Simulation summary

r2SCAN run on Zr3RhGa3Ge2 [P-62m] finished: cell volume (9 atoms) = 155.1 Å³, volume per atom = 17.23 Å³
PBEsol run on PbRuO3 [I4/mcm] (remark: doubtful) finished: cell volume V (Z = 4) = 241.4 Å³